According to r²SCAN, Ga6Ir7Sc4 (Im-3m, No. 229) has an absolute value of eQV_zz/h at the gallium nucleus of 8.22 MHz and a highest Ga NQR frequency of 4.11 MHz. At the AM05 level, Ga3Al2N3As2 (C2, No. 5) (ε_biax = +3% in the (001) plane) shows a direction-averaged hole mass m_h (harmonic mean) of 0.678 mₑ. At the r²SCAN level, SnAl2S4 (Cccm, No. 66) shows a hydrostatic pressure coefficient of the energy gap of -47.7 meV/GPa, a calculated hydrostatic deformation potential of the gap (dE_g/dlnV) of 1.99 eV, a calculated hydrostatic deformation potential of the lowest direct gap (dE/d ln V) of 1.99 eV and a B of 41.8 GPa. According to r2SCAN+rVV10, Ba2Sb3 (Immm, No. 71) has a principal EFG component V_zz at the Ba site of 4.31 ×10²¹ V/m², an asymmetry parameter of the electric field gradient at Ba of 0.55, an absolute value of eQV_zz/h at the barium nucleus of 24.6 MHz and a highest Ba NQR frequency of 12.9 MHz. According to r2SCAN+U, Cr2Cu5O10 (P-1, No. 2) has a ⟨q_Bader⟩(Cu) of 1.20 e, a ⟨q_Bader⟩(Cr) of 2.11 e and a ⟨q_Bader⟩(O) of -1.02 e. At the r2SCAN+rVV10 level, Ga2Ba5As6 (Pbam, No. 55) shows a DOS at E_F of 0.048 per eV per atom. At the r2SCAN+rVV10 level, a TiN(100)/Rb2P3(111) junction (remark: this method failed a lab check: work of separation) shows a separation work of 0.527 J m-2. At the HSE level, La4PSe3 (I4/mmm, No. 139) (ε_biax = +1.5% in the (001) plane) shows a calculated E_g of 0.00 eV. At the HSE06+SOC level, hole transport in IrGeP (Pmn21, No. 31) shows a maximum S²σ/τ at room temperature for abs(S) ≥ 100 μV/K of 9.4 ×10¹⁰ W/(m K² s). According to HSE, InRbFr2I6 (Fm-3m, No. 225) has a calculated E_g of 2.44 eV. At the r2SCAN+SOC level, CuBiSF2 (Cmcm, No. 63) shows a S (undoped, 900 K) of -602 μV K⁻¹. At the r2SCAN+SOC level, HfV2Pd9 (I4/mmm) shows a MCA constant of 0.14 MJ/m³ and an anisotropy energy E_ani of 0.077 meV per magnetic atom. At the r²SCAN level, ZnPd2IrSc4 (R-3m, No. 166) shows a wavelength of the dip in R(λ) of 410 nm and a reflectance at the local minimum of the reflection spectrum of 30 %. At the PET-OMat-S (machine-learned potential) level, AlCuPdBa (R3m, No. 160) shows an elastic stiffness c44 of 2.18 GPa and a Hill-averaged Poisson ratio of 0.395. According to r²SCAN, Zn8Au5Ag (I-4, No. 82) has an imaginary dielectric function ε_2 (interband only) at 0.5 eV of 139, an imaginary dielectric function ε_2 (interband only) at 0.75 eV of 96, an imaginary dielectric function ε_2 (interband only) at 1 eV of 66, an imaginary dielectric function ε_2 (interband only) at 1.25 eV of 44, an imaginary dielectric function ε_2 (interband only) at 1.5 eV of 34 and an imaginary dielectric function ε_2 (interband only) at 2 eV of 22. According to HSE, free carriers (electrons) in Dy2O2S (P-3m1, No. 164) has a thermopower at 900 K for a doping level of 1e+18 cm⁻³ of -653 μV K⁻¹, a thermopower at 900 K for a doping level of 1e+19 cm⁻³ of -455 μV K⁻¹, a thermopower at 900 K for a doping level of 1e+20 cm⁻³ of -264 μV K⁻¹ and a thermopower at 900 K for a doping level of 1e+21 cm⁻³ of -112 μV K⁻¹.